Computed values

Formula & Symmetry & System & Theory & Remark & Surface energy [J/m²] \\
\hline
orthorhombic PdSi(012) surface & - & - & r2SCAN & - & 1.25 \\
FeB2 & Pnma & (110) surface, no spin & r2SCAN & - & 2.97 \\
Zn2TiGeN4(103) surface & I-4, #82 & - & r2SCAN & may be polar & 2.26 \\
CaLa2ZrO6(112) surface & P21, #4 & - & r2SCAN & - & 1.05 \\